Computed values

With r2SCAN, we obtain for GaMn2 in I4/mmm, no. 139 a near-Fermi-level density of states (DOS, window half-width ≈ 0.4 eV) of 0.904 states/eV per atom.
Calculations on GeTeSe in P3m1, no. 156 with PBEsol yield a near-Fermi-level density of states (DOS, window half-width ≈ 0.4 eV) of 0.578 states/eV per atom and a largest normal-mode wavenumber at the simulation cell's Brillouin-zone center of 185.0 cm-1.
With HSE06, we obtain for L12 Pt3Ti in Pm-3m, no. 221 (remark: doubtful: the average over energy may be far from the value at the Fermi level itself, and can even change the other way) a near-Fermi-level density of states (DOS, window half-width ≈ 0.4 eV) of 0.336 states/eV per atom.
With HSE06, we obtain for Y at the Ca position (Y_Ca) in Pd9Ca2Sb4 in P-3m1, no. 164 (doped with 25% yttrium) a near-Fermi-level density of states (DOS, window half-width ≈ 0.4 eV) of 0.375 states/eV per atom.
With r2SCAN+rVV10, we obtain for a neutral Mn antisite on the Ni site (Mn_Ni) (next to 8 Fe and 4 Ni) in Ni4Fe3Mn in P2/m, no. 10 (simulation box of 32 atoms) a near-Fermi-level density of states (DOS, window half-width ≈ 0.4 eV) of 0.620 states/eV per atom, a spin polarisation near the Fermi level of -53.17 %, a M_tot per cell of 63.39 μ_B and a largest local magnetic moment (spin contribution) of 3.611 μ_B.
Calculations on RhTa in Pmma, no. 51 with optB88-vdW yield a near-Fermi-level density of states (DOS, window half-width ≈ 0.4 eV) of 0.826 states/eV per atom.
Calculations on Al4CuNi3 in Im-3m, no. 229 with LDA yield a near-Fermi-level density of states (DOS, window half-width ≈ 0.4 eV) of 0.344 states/eV per atom.
With HISS, we obtain for a neutral vacancy on the Te sublattice (V_Te) in Y3AsTe2 in P-3m1, no. 164 (simulation box of 54 atoms) a near-Fermi-level density of states (DOS, window half-width ≈ 0.4 eV) of 0.397 states/eV per atom.
Calculations on ordered Hf0.25Zr0.75P in P-6m2, no. 187 (ordering with P-6m2 symmetry, 15% of pairs unlike) with r2SCAN yield a near-Fermi-level density of states (DOS, window half-width ≈ 0.4 eV) of 0.297 states/eV per atom and a relative energy E_rel (reference: P-3m1 ordering) of -0.378 meV/atom.
With HISS, we obtain for Ga3InIr4La2 in P-4m2, no. 115 a near-Fermi-level density of states (DOS, window half-width ≈ 0.4 eV) of 0.331 states/eV per atom.
Calculations on a neutral H interstitial defect (H_i) in C15 Fe2Yb in Fd-3m, no. 227 (simulation box of 24 atoms) with PBEsol (remark: doubtful) yield a near-Fermi-level density of states (DOS, window half-width ≈ 0.4 eV) of 3.498 states/eV per atom.
Calculations on Cu substituting for Au in La2AuGa7 in P-4m2 (1 in 4) with r2SCAN+SOC yield a near-Fermi-level density of states (DOS, window half-width ≈ 0.4 eV) of 0.272 states/eV per atom.